Simulation summary

[r2SCAN meta-GGA] monoclinic zirconia: average QTAIM charge of Zr = 2.69 e, average QTAIM charge of O = -1.34 e
[r2SCAN+rVV10] triclinic C10H9Cl3IO4S4 (P-1): average QTAIM charge of C = -0.13 e, average QTAIM charge of H = 0.09 e, average QTAIM charge of O = -1.05 e, average QTAIM charge of S = 0.41 e, average QTAIM charge of I = 0.31 e, average QTAIM charge of Cl = 0.93 e
[r2SCAN meta-GGA] tetragonal Mg4Pd15Te (magnesium palladium telluride) (P4/mmm): average QTAIM charge of Mg = 1.62 e, average QTAIM charge of Pd = -0.46 e, average QTAIM charge of Te = 0.40 e
[r2SCAN+rVV10] orthorhombic BiCuPdTe3 (bismuth copper palladium telluride) (P2_12_12_1): average QTAIM charge of Bi = 0.69 e, average QTAIM charge of Cu = 0.18 e, average QTAIM charge of Pd = -0.22 e, average QTAIM charge of Te = -0.21 e
[r2SCAN meta-GGA] tetragonal intermetallic CoRh2Ga3 (P4/mmm): average QTAIM charge of Co = -0.26 e, average QTAIM charge of Rh = -0.69 e, average QTAIM charge of Ga = 0.55 e
[r2SCAN meta-GGA] orthorhombic Gd3Cu4Ge4 (gadolinium copper germanide) (Immm): average QTAIM charge of Gd = 1.53 e, average QTAIM charge of Cu = -0.22 e, average QTAIM charge of Ge = -0.92 e
[r2SCAN meta-GGA] tetragonal intermetallic V3NiAu (I4mm): average QTAIM charge of V = 0.47 e, average QTAIM charge of Ni = -0.50 e, average QTAIM charge of Au = -0.91 e
[r2SCAN meta-GGA] orthorhombic YIr2Si4 (yttrium iridium silicide) (Pnma): average QTAIM charge of Y = 1.67 e, average QTAIM charge of Ir = -2.11 e, average QTAIM charge of Si = 0.64 e
[r2SCAN meta-GGA] orthorhombic Ti2Mo3Si3 (titanium molybdenum silicide) (Ibam): average QTAIM charge of Ti = 1.28 e, average QTAIM charge of Mo = 0.14 e, average QTAIM charge of Si = -1.00 e
[r2SCAN meta-GGA] triclinic intermetallic Co4Ir3 (P-1): average QTAIM charge of Co = 0.43 e, average QTAIM charge of Ir = -0.57 e
[r2SCAN meta-GGA] monoclinic Ba2Ru3B5 (barium ruthenium boride) (C2): average QTAIM charge of Ba = 1.20 e, average QTAIM charge of Ru = -0.22 e, average QTAIM charge of B = -0.35 e
[r2SCAN meta-GGA] cubic Mo2Co21B6 (molybdenum cobalt boride) (Fm-3m): average QTAIM charge of Mo = 0.81 e, average QTAIM charge of Co = 0.05 e, average QTAIM charge of B = -0.45 e
[r2SCAN meta-GGA] orthorhombic intermetallic Y2TiPt2In3 (Amm2): average QTAIM charge of Y = 1.66 e, average QTAIM charge of Ti = 1.44 e, average QTAIM charge of Pt = -1.82 e, average QTAIM charge of In = -0.37 e
[r2SCAN meta-GGA] LaRhTeO6 (P-31c): average QTAIM charge of La = 2.31 e, average QTAIM charge of Rh = 1.41 e, average QTAIM charge of Te = 3.35 e, average QTAIM charge of O = -1.18 e
[r2SCAN meta-GGA] hexagonal Zr5AlSb3 (zirconium aluminum antimonide) (P6_3/mcm): average QTAIM charge of Zr = 1.06 e, average QTAIM charge of Al = -0.74 e, average QTAIM charge of Sb = -1.53 e
[r2SCAN meta-GGA] cubic intermetallic Nb6VSn (Pm-3): average QTAIM charge of Nb = 0.15 e, average QTAIM charge of V = 0.20 e, average QTAIM charge of Sn = -1.09 e